Crystal, Symmetry, Case, Functional, Result
Rh1 Sb1 Se1, "P2_13, cubic", external pressure of 10 GPa, HSE06, wavenumber of the lowest-lying optical phonon at the Brillouin zone centre (negative if imaginary) 109.5 cm-1
I1 O8 Rb1 Se2, "C2/m, monoclinic", -, r2SCAN, principal component of the electric field gradient at the rubidium site 4.33 ×10²¹ V/m²; ηQ(Rb) 0.26; absolute value of the nuclear quadrupole coupling constant of rubidium 14.0 MHz; highest-frequency Rb NQR line 7.07 MHz; principal component of the electric field gradient at the selenium site -10.9 ×10²¹ V/m²; ηQ(Se) 0.41